{"formula": "PdV", "sg": "P4/mmm", "xc": "vdW-DF3-opt1", "cell volume (Z = 1) [Å³]": 27.48, "volume per atom [Å³]": 13.74}
{"formula": "LiNbO3-type O₃PbZn", "xc": "MACE-MPA-0 (machine-learned potential)", "cell volume (hexagonal axes) [Å³]": 382.4, "number of formula units Z": 6}
{"formula": "Ta3Sn", "sg": "P63/mmc", "xc": "SevenNet-0 (machine-learned potential)", "cell volume [Å³]": 153.3, "number of atoms in the cell": 8}
{"formula": "As₂Ca₆CsKSi₂", "sg": "P2/m", "xc": "r²SCAN", "cell volume [Å³]": 814.1, "number of atoms in the cell": 24}
{"formula": "tetraarsenic trisulfide", "sg": "R3", "xc": "r²SCAN", "cell volume (hexagonal axes) [Å³]": 515.6, "number of formula units Z": 3}
{"formula": "O₆PbPd₂", "sg": "P3̄1m", "xc": "r2SCAN+rVV10", "cell volume [Å³]": 105.0, "number of formula units Z": 1, "volume per atom [Å³]": 11.67}
{"formula": "BaHgIn₃", "sg": "I4̄m2", "xc": "HISS", "cell volume (Z = 2) [Å³]": 293.1}
{"formula": "ErGa₃", "sg": "Pm3̄m", "xc": "r²SCAN", "cell volume [Å³]": 74.28, "number of atoms in the cell": 4}
{"formula": "AgCsMgS₂", "sg": "Cmme", "xc": "PBEsol", "cell volume (Z = 4) [Å³]": 529.3}
{"formula": "fluorite hafnium dihydride", "sg": "Fm3̄m", "xc": "PBE", "cell volume [Å³]": 105.1, "number of formula units Z": 4}
{"formula": "Mg₇Se₇Te₇TlZn₆", "sg": "R3", "xc": "r²SCAN", "cell volume (hexagonal axes) [Å³]": 2395, "number of atoms in the cell": 84, "volume per atom [Å³]": 28.51}
{"formula": "CoF₃Tl", "sg": "P4/mmm", "xc": "PBEsol", "remark": "doubtful: it relaxed to a cell whose proportions differ from the given one's by over 8%", "cell volume [Å³]": 68.22, "number of formula units Z": 1, "volume per atom [Å³]": 13.64}
{"formula": "Ag₂GeLi", "sg": "Fm3̄m", "xc": "PBE", "cell volume (Z = 4) [Å³]": 266.1}
{"formula": "GaRh₅Y₅", "sg": "Cmcm", "xc": "r²SCAN", "cell volume (44 atoms) [Å³]": 913.9, "volume per atom [Å³]": 20.77}
{"formula": "ClO₂SbSr", "sg": "Cmcm", "xc": "PBEsol", "cell volume (Z = 4) [Å³]": 366.4, "volume per atom [Å³]": 18.32}
{"formula": "rubidium tetrafluoroaluminate", "sg": "P4/mbm", "xc": "r²SCAN", "cell volume (12 atoms) [Å³]": 164.3}